Computed values

LuY<sub>4</sub>P<sub>5</sub> (#87) was studied in PBEsol, where its average volume per atom equals 21.6 Å^3/atom.